Calculated properties

When the complex formed by Ge at the Al position and an O self-interstitial in alpha-Al₂O₃ is calculated with PBE0, the transition level above valence band (+2/+1) is 1.39 eV, the transition level above valence band (+1/-1) is 4.11 eV and the transition level above valence band (-1/-3) is 6.41 eV.